Simulation summary

Crystal	Symmetry	Method	Result
BaSrFe2O6	Fm-3m	PET-OMat-S (machine-learned potential)	cell volume V 500.1 Å³; number of formula units Z 4; volume per atom 12.50 Å³
In2Ti5N3	R-3m	r2SCAN	cell volume V (hexagonal axes, 30 atoms) 399.6 Å³; volume per atom 13.32 Å³
tetragonal K$_2$TeBr$_4$	I4/mmm	PBEsol+D3	cell volume V 481.9 Å³; number of formula units Z 2
monoclinic In$_4$Sb$_3$As	Cm	LDA	cell volume V 514.5 Å³; number of formula units Z 2; volume per atom 32.15 Å³
monoclinic Sc$_2$AlIn$_3$N$_6$	C2/m	PET-MAD-S 1.6 (machine-learned potential)	cell volume V (Z = 2) 274.0 Å³
orthorhombic V$_3$CP	Cmcm	PBEsol	cell volume V 221.5 Å³; number of formula units Z 4; volume per atom 11.08 Å³
monoclinic Tl$_2$PbZn$_2$S$_4$	C2/m	r2SCAN	cell volume V 453.7 Å³; number of formula units Z 2
orthorhombic InI	Cmcm	LDA	cell volume V (Z = 4) 269.0 Å³; volume per atom 33.62 Å³